First-principles data

Al1 Ga3 N6 Sc2 (C2/m, monoclinic), (100) facet, 13.6 Å thick film
functional: rev-vdW-DF2
surface EA: 3.41 eV

Mg1 Mn3 O13 P3 (P2_1/m, monoclinic)
functional: r²SCAN+U
Pugh's ratio B/G: 1.99
compressional wave velocity: 6.69 km s⁻¹
transverse elastic wave velocity vt: 3.67 km s⁻¹
average speed of sound: 4.09 km s⁻¹
Debye temp.: 546 K
κph,min: 1.6 W m-1 K-1